First-principles data

Formula  Space group  Case  Functional  3D migration barrier of interstitial H (machine-learning potential) [eV]
orthorhombic O5 V2  Pnma  ion: H, by: interstitial, directions: 3  a learned potential (on structures that it relaxed and DFT didn't)  0.89